Computed values

C12 Ge1 Pb2 Si9 (P3m1, trigonal) / GFN1-xTB (tight binding) / volume of the unit cell (24 atoms): 290.5 Å³
Mg3CrV2F12 (P-1) / r²SCAN / unit cell volume (18 atoms): 209.7 Å³
Ca3CrN3 (Cmcm) / GGA-PBEsol / volume of the conventional unit cell (28 atoms): 420.0 Å³
Ti2FeIr2PdAl2 (P-4m2) / HSEsol / cell volume V (Z = 1): 110.0 Å³ / volume per atom: 13.75 Å³
A15 Nb3Pt (Pm-3n, cubic) / HSE / volume of the conventional unit cell (Z = 2): 136.8 Å³ / volume per atom: 17.10 Å³
Au2 Cd1 Ge1 S4 (Amm2, orthorhombic) / GGA-PBEsol / cell volume: 358.2 Å³ / number of atoms in the cell: 16 / volume per atom: 22.39 Å³
Ir1 Mn1 (P4/mmm, tetragonal) / BEEF-vdW / cell volume V: 26.89 Å³ / number of formula units Z: 1
Cs2Rb2ZnBi2 (R-3m) / r2SCAN+rVV10 / unit cell volume (hexagonal axes, 21 atoms): 1079 Å³ / volume per atom: 51.40 Å³
In7 N1 P6 (I-4m2, tetragonal) / GGA-PBEsol / unit-cell volume (28 atoms): 664.0 Å³ / volume per atom: 23.71 Å³
Cd2 S1 Se1 (Pmc21, orthorhombic) / HSE / unit-cell volume: 217.9 Å³ / number of formula units Z: 2 / volume per atom: 27.24 Å³
beta-Ba2TiO4 / rev-vdW-DF2 / unit cell volume: 494.2 Å³ / number of atoms in the cell: 28
K1 Ni2 Se2 (I4/mmm, tetragonal) / r²SCAN / cell volume V (Z = 2): 199.4 Å³ / volume per atom: 19.94 Å³
Ge1 Hf3 Si2 Ti3 (P-62m, hexagonal) / HSE / unit cell volume: 155.4 Å³ / number of atoms in the cell: 9
B2 Co2 La1 (I4/mmm, tetragonal) / PET-OMat-S (machine-learned potential) / unit cell volume (Z = 2): 132.4 Å³ / volume per atom: 13.24 Å³
Cu2 Ga2 Se3 Te1 (C2, monoclinic) / r2SCAN+rVV10 / cell volume V: 365.0 Å³ / number of formula units Z: 2
CuMo3S3 (P63/mmc) / r²SCAN / unit-cell volume (Z = 2): 292.7 Å³